Computed values

When LaCuSn3 (Cmmm) is calculated with DFT (r2SCAN), the resistivity–mean free path product along the worst axis is 49.9 ×10⁻¹⁶ Ω m².
When the Ni-Ag-Au compound NiAgAu (P4/nmm) is calculated with DFT (r2SCAN), the resistivity–mean free path product along the worst axis is 10.1 ×10⁻¹⁶ Ω m² and the spin polarization of the current is 42 %.
When Pt3Sn2 (Cmcm) is calculated with DFT (r2SCAN), the resistivity–mean free path product along the worst axis is 19.3 ×10⁻¹⁶ Ω m².
We ran DFT (r2SCAN) on the magnesium palladium phosphide Mg2Pd3P (R-3m) and found that its resistivity–mean free path product along the worst axis is 14.0 ×10⁻¹⁶ Ω m².